Computed values

According to r2SCAN, the (111) surface plane of CoIn3 [P42/mnm] (a half layer of In termination above In) has a vacuum work function of 4.10 eV. According to r²SCAN with HSE06 band edges, Se on S's site in Cu3NbSe2S2 [Cmm2] (in the growth that favours it most) has a ΔH_f (E_F = E_VBM + E_g/2) of 0.03 eV. According to r²SCAN+rVV10 with HSE06 band edges, Sn on In's site in AgInGeTe4 [I-4] has a number of singly occupied orbitals in the +1 charge state of 0.00, a number of singly occupied orbitals in the 0 charge state of 1 and a number of singly occupied orbitals in the -1 charge state of 0.00. According to r²SCAN with HSE06 band edges, Pm on Sr's site in SrZnAsF [P4/nmm] (remark: further charges may be stable; 4f levels left out) has an ε(0/+1) − E_v of 1.49 eV and an E_c − ε(0/+1) of 0.01 eV.